crystal  symmetry  functional  volume of the conventional unit cell (16 atoms) [Å³]
CdHg3S2Te2  No. 35  SevenNet-0 (machine-learned potential)  506.5